First-principles data

In2SSe2 in Cm was studied in DFT-LDA, where its unit-cell volume (Z = 2) equals 263.0 Å³.
Within vdW-DF2, Ga2SeTe in P-6m2 is found to have a unit-cell volume of 251.9 Å³ and a number of formula units Z of 2.